DFT results

crystal & symmetry & theory & remark & result \\
\hline
hexagonal Ti₆Ga₂C & P-62m, No. 189 & DFT (r2SCAN) & - & unit cell volume 132.8 Å³; number of atoms in the cell 9 \\
alpha-MgCl₂ & R-3m, No. 166 & DFT (LDA) & doubtful: it relaxed to a cell whose proportions differ from the given one's by over 8% & cell volume V (hexagonal axes, 9 atoms) 188.3 Å³; volume per atom 20.93 Å³ \\
monoclinic Sb₄SSeTe₄ & Pm, No. 6 & PET-OMat-S+D3(BJ) (machine-learned potential) & - & cell volume V 294.4 Å³; number of formula units Z 1 \\
monoclinic YInCu₂Te₄ & P2/m, No. 10 & PET-OMat-S (machine-learned potential) & - & unit-cell volume (Z = 1) 226.9 Å³ \\
tetragonal Y₂HfSi₂ & P4/mbm, No. 127 & DFT (r2SCAN) & - & unit cell volume (Z = 2) 219.2 Å³ \\
tetragonal Zr₃CoZn & I4mm, No. 107 & DFT (r2SCAN) & - & conventional cell volume 187.3 Å³; number of atoms in the cell 10 \\
monoclinic Ti₄PdPtNi₂Si₄ & Pm, No. 6 & MACE-MPA-0 (machine-learned potential) & - & unit cell volume 169.4 Å³; number of formula units Z 1; volume per atom 14.12 Å³ \\
hexagonal TiCo₃ & P6₃/mmc, No. 194 & MEAM (force field) & - & unit cell volume (16 atoms) 186.4 Å³ \\
MgCu2In & P4/mmm & r²SCAN+SOC & - & cell volume (4 atoms) 63.01 Å³; volume per atom 15.75 Å³ \\
CdI2-type MgBr2 & P-3m1 & PET-OMat-S+D3(BJ) (machine-learned potential) & - & unit-cell volume (3 atoms) 78.85 Å³ \\
tetragonal CrB & I4₁/amd, No. 141 & SevenNet-l3i5 (machine-learned potential) & - & unit-cell volume (Z = 8) 133.9 Å³; volume per atom 8.370 Å³ \\
monoclinic Th₂Mo₂C₃ & C2/m, No. 12 & DFT (r2SCAN) & - & unit cell volume (Z = 2) 225.1 Å³ \\
tetragonal Li₆Mg₆GaAlP₈ & I-4m2, No. 119 & r²SCANh & - & unit cell volume (44 atoms) 807.4 Å³; volume per atom 18.35 Å³ \\
monoclinic Al₂B₄AsP₅ & Cm, No. 8 & hybrid DFT (HSE06) & - & unit-cell volume 352.6 Å³; number of formula units Z 2 \\
triclinic H₂Cl₂O₅ & P1, No. 1 & r²SCAN+D4 & - & volume of the conventional unit cell (9 atoms) 123.2 Å³; volume per atom 13.69 Å³ \\
orthorhombic SrSnO₂ & Pmmn, No. 59 & DFT (PBEsol) & - & unit cell volume 163.2 Å³; number of formula units Z 2 \\
monoclinic YInB₂N₄ & Cm, No. 8 & DFT (r2SCAN) & - & volume of the conventional unit cell (16 atoms) 198.7 Å³ \\
trigonal BaMg₂Sb₂ & P-3m1, No. 164 & DFT (PBEsol) & - & volume of the unit cell (Z = 1) 158.2 Å³ \\
trigonal RbFeW₂O₈ & P-3m1, No. 164 & DFT (r2SCAN) & - & volume of the unit cell 211.1 Å³; number of formula units Z 1 \\
cubic Rb₂TeBr₆ & - & r²SCAN+D4 & - & unit cell volume 1255 Å³; number of formula units Z 4 \\
cubic Na₃SbTe₄ & I-43m, No. 217 & DFT (PBEsol) & - & unit cell volume 492.6 Å³; number of atoms in the cell 16; volume per atom 30.79 Å³ \\
tetragonal SrFePtP₂ & I-4m2, No. 119 & vdW-DF3-opt2 & - & volume of the conventional unit cell (10 atoms) 176.7 Å³ \\
orthorhombic LiNbF₆ & C222₁, No. 20 & DFT (r2SCAN) & - & volume of the unit cell (Z = 4) 506.9 Å³ \\
D022 TaNi3 & I4/mmm & DFT (PBEsol) & - & unit cell volume (8 atoms) 95.20 Å³ \\